First-principles data

r²SCAN+rVV10 run on C10H11BrO3 (Cc) finished: number of 2p electrons per carbon atom in filled states = 2.7, occupied C 2p band centre relative to the VBM = -5.52 eV, number of 1s electrons per hydrogen atom in filled states = 0.7, occupied H 1s band centre relative to the VBM = -5.88 eV, number of 2p electrons per oxygen atom in filled states = 4.2, occupied O 2p band centre relative to the VBM = -4.87 eV
r²SCAN+rVV10 run on UTeCl9 (P-1) finished: number of 6d electrons per uranium atom in filled states = 2.5, number of 5f electrons per uranium atom in filled states = 2.7, occupied U 5f band centre relative to the VBM = -1.23 eV, number of 5s electrons per tellurium atom in filled states = 1.9, occupied Te 5s band centre relative to the VBM = -11.64 eV, number of 5p electrons per tellurium atom in filled states = 2.6
r²SCAN run on Nb12Zn3Al (Pmmm) finished: number of 4d electrons per niobium atom in filled states = 4.4, EF-referenced center of mass of the occupied Nb 4d partial DOS = -1.88 eV, number of 3d electrons per zinc atom in filled states = 9.9, EF-referenced center of mass of the occupied Zn 3d partial DOS = -7.11 eV, number of 3p electrons per aluminum atom in filled states = 2.2, EF-referenced center of mass of the occupied Al 3p partial DOS = -2.61 eV
r²SCAN run on ScIr2Ga (Fm-3m) finished: number of 3d electrons per scandium atom in filled states = 1.9, EF-referenced center of mass of the occupied Sc 3d partial DOS = -3.48 eV, number of 5d electrons per iridium atom in filled states = 8.1, EF-referenced center of mass of the occupied Ir 5d partial DOS = -3.42 eV, number of 4s electrons per gallium atom in filled states = 1.1, EF-referenced center of mass of the occupied Ga 4s partial DOS = -8.10 eV
r²SCAN run on SrPt2Zn2 (P4/nmm) finished: number of 5d electrons per platinum atom in filled states = 9.4, EF-referenced center of mass of the occupied Pt 5d partial DOS = -3.11 eV, number of 3d electrons per zinc atom in filled states = 10, EF-referenced center of mass of the occupied Zn 3d partial DOS = -7.29 eV
r²SCAN run on La2MgIn9 (P4/mmm) finished: number of 5p electrons per indium atom in filled states = 1.9, EF-referenced center of mass of the occupied In 5p partial DOS = -2.92 eV
r²SCAN run on Sc2Au2In (P4/mbm) finished: number of 3d electrons per scandium atom in filled states = 1.9, EF-referenced center of mass of the occupied Sc 3d partial DOS = -2.33 eV, number of 5d electrons per gold atom in filled states = 9.5, EF-referenced center of mass of the occupied Au 5d partial DOS = -5.35 eV, number of 5s electrons per indium atom in filled states = 1.3, EF-referenced center of mass of the occupied In 5s partial DOS = -5.77 eV
r²SCAN+rVV10 run on BPN3H9 (P2_1/c) finished: number of 2p electrons per boron atom in filled states = 2.9, occupied B 2p band centre relative to the VBM = -1.82 eV, number of 3p electrons per phosphorus atom in filled states = 1.9, occupied P 3p band centre relative to the VBM = -5.21 eV, number of 2p electrons per nitrogen atom in filled states = 4.4, occupied N 2p band centre relative to the VBM = -4.28 eV